Computed values

At the hybrid DFT (HSE06) level, Cl$_2$Hf$_3$Nd$_2$O$_8$ in Pbcn (remark: 4f levels left out) shows a calculated min. direct gap of 6.26 eV.

At the r2SCAN+rVV10 level, melt-quenched amorphous SnSe (atomic ratio Sn:Se = 6:94) (remark: a learned potential made the glass) shows a material density of 4.34 g/cc.